Calculated properties

K3LiOs2O9 (P63/mmc) by DFT (r2SCAN) -> unit cell volume (Z = 2) 405.3 Å³
HgCdGeS4 (I-4) by r²SCAN+rVV10 -> cell volume (14 atoms) 326.5 Å³
EuZn2P2 (P-3m1) by DFT (r2SCAN) -> conventional cell volume 98.35 Å³, number of formula units Z 1
BiScSeTe2 (R3m) by PBE+D3(BJ) -> unit-cell volume (hexagonal axes, 15 atoms) 431.7 Å³
MoBrF2 (Immm) by r²SCAN+rVV10 -> volume of the conventional unit cell 292.5 Å³, number of formula units Z 4
PtCu2Au (P4/mmm) by DFT (r2SCAN) -> cell volume 55.72 Å³, number of formula units Z 1
Ca3V2O8 (R-3m) by DFT (PBEsol) -> unit cell volume (hexagonal axes) 492.5 Å³, number of atoms in the cell 39
YMo4N5 (Pmma) by r²SCAN+rVV10 -> unit cell volume (80 atoms) 962.4 Å³
LiICl6 (R-3) by r²SCAN+rVV10 -> cell volume V (hexagonal axes) 583.4 Å³, number of atoms in the cell 24
ordered Zr0.8Ti0.2Se (C2/m) by DFT (PBEsol) -> cell volume 408.6 Å³, number of atoms in the cell 20
TlNbS3 (Pnma) by MACE-MPA-0 (machine-learned potential) (remark: doubtful: it relaxed to a cell whose proportions differ from the given one's by over 8%) -> volume of the unit cell 480.3 Å³, number of atoms in the cell 20
ZnPt2Ru3O12 (Cmm2) by DFT (r2SCAN) -> unit cell volume 382.7 Å³, number of atoms in the cell 36
Hf3TiGa2Si4 (Cm) by BEEF-vdW -> cell volume 331.5 Å³, number of formula units Z 2
TiGa2Al3 (P-4m2) by hybrid DFT (HSE06) -> cell volume 100.8 Å³, number of formula units Z 1, volume per atom 16.80 Å³
GaMo3N5 (P21/m) by DFT (r2SCAN) -> unit cell volume 781.9 Å³, number of atoms in the cell 72
NiMn2TiO6 (R3) by r²SCAN+rVV10 -> volume of the unit cell (hexagonal axes, 30 atoms) 296.4 Å³
SnCdTe2 (R3m) by PET-OMat-S (machine-learned potential) -> cell volume V (hexagonal axes) 495.1 Å³, number of formula units Z 3
Ni6Be5Si4 (P31m) by DFT (r2SCAN) -> cell volume (15 atoms) 161.1 Å³
BaSnHf2O6 (Fm-3m) by hybrid DFT (HSE06) -> unit cell volume (40 atoms) 570.6 Å³
AlBSb2 (C2/m) by DFT (LDA) -> cell volume (Z = 4) 333.0 Å³
TiNbInC (P-6m2) by DFT (PBE) -> unit-cell volume (8 atoms) 123.9 Å³
Ca4PAsI2 (C2/m) by PET-MAD-S 1.6 (machine-learned potential) -> conventional cell volume (16 atoms) 486.7 Å³
Y3FeC4 (Immm) by DFT (r2SCAN) -> cell volume 220.8 Å³, number of atoms in the cell 16
Te4BiAs3Cl4 (Cm) by HSE06+D3 -> unit cell volume (Z = 2) 689.3 Å³